cubic ordered PbHf0.5Ti0.5O3 (space group Fm-3m, no. 225), -1.2% [110] uniaxial strain by GGA-PBEsol -> theoretical minimum vertical band gap 2.423 eV
hexagonal CeZrCSe (space group P63mc, no. 186) by GGA-PBE -> calculated density 7.11 g/cm3, signed distance to the hull of all other phases (positive above) 267 meV atom⁻¹, cohesive energy E_c 6.34 eV/atom, DOS(E_F) 0.81 per eV per atom
chalcopyrite cadmium silicon arsenide by GGA-PBEsol -> Hill shear modulus 32.24 GPa, aggregate Young's modulus Y (VRH) 83.38 GPa, C11 100.3 GPa, C12 50.58 GPa, C13 54.13 GPa
trigonal iridium ditelluride by r2SCAN+rVV10 -> E_form -0.30 eV/atom
tetragonal Sc2AlSi2 (space group P4/mbm, no. 127) by GGA-PBE -> theoretical bandgap 0.00 eV
trigonal ordered CuGa0.5Al0.5O2 (space group P-3m1, no. 164), under biaxial strain of +3% in the (0001) plane by GGA-PBE -> lattice strain Δd/d_0 of the (0001) planes -1.115 %
rhombohedral barium nickel vanadate (space group R-3, no. 148) by r2SCAN+rVV10 -> calculated density 5.03 g/cm3, cohesive energy E_c 5.86 eV/atom
gray As (space group R-3m), sheet, 1 layer by r2SCAN+D3(BJ) -> theoretical bandgap 1.95 eV [measured: bulk As (amorphous): band gap = 1.18 eV (300 K)]
TaO2I (space group Cmcm) by r²SCAN -> calculated density 7.15 g/cm3, signed distance to the hull of all other phases (positive above) -18 meV atom⁻¹, cohesive energy E_c 6.07 eV/atom
L12 YPt3 (space group Pm-3m) by GGA-PBEsol -> ω_log 12.0 meV, electron–phonon coupling constant times mean square phonon energy 51 meV²
rock-salt AgCl (space group Fm-3m), (001) surface, 10.9 Å film by HSE06@PBE -> surface electron affinity 4.00 eV [measured: AgCl (Fm-3m): surface electron affinity = 3 eV]
trigonal CaTbAl4 (space group P-3m1, no. 164) by BEEF-vdW -> mean atomic volume 20.8 Å^3/atom